formula, symmetry, functional, remark, result
TaVC2, P-6m2, PET-OMat-S (machine-learned potential), -, cell volume 40.45 Å³; number of formula units Z 1
Ba4Zn2SbAsBi2, Cm, PET-OMAD-S (machine-learned potential), -, cell volume (20 atoms) 713.0 Å³
SrNiF6, R-3m, r²SCAN+U, -, "cell volume (hexagonal axes, Z = 3) 289.7 Å³"
Cd2ZnTe3, Imm2, r²SCAN+rVV10, -, cell volume 387.4 Å³; number of atoms in the cell 12
SnSe2, I-42d, PET-OMat-S+D3(BJ) (machine-learned potential), doubtful: it relaxed to a cell whose proportions differ from the given one's by over 8%, cell volume (Z = 4) 354.7 Å³
Cu2HgTiSe2Te2, Fmm2, r²SCAN+rVV10, -, cell volume (Z = 4) 819.0 Å³; volume per atom 25.59 Å³
Ga3P2As, I-4m2, DFT-PBEsol, -, cell volume (Z = 2) 251.1 Å³
Ba2Ac2Si2O9, P2_1/c, DFT (r2SCAN), -, cell volume 1047 Å³; number of atoms in the cell 60
NiRuF6, R-3, r²SCAN+U, -, "cell volume (hexagonal axes, 24 atoms) 290.2 Å³"
InGaBAl3P6, Cm, DFT-PBEsol, -, cell volume (Z = 2) 467.0 Å³
Rb2LiSb, F-43m, hybrid DFT (HSE06), -, cell volume (Z = 4) 549.4 Å³
Mg2SSe, P3m1, DFT (LDA), -, cell volume (8 atoms) 193.0 Å³
AgHg2InS4, I-42m, DFT (r2SCAN), -, cell volume (Z = 2) 405.8 Å³; volume per atom 25.36 Å³
ordered Nb0.5Ta0.5Si2, Pmma, SevenNet-0 (machine-learned potential), -, cell volume 180.6 Å³; number of atoms in the cell 12
ZrNF, P21/c, hybrid DFT (HSE06), -, cell volume 151.3 Å³; number of formula units Z 4; volume per atom 12.61 Å³
Ca2MnOsO6, P2_1/c, DFT-PBE, -, cell volume (20 atoms) 226.4 Å³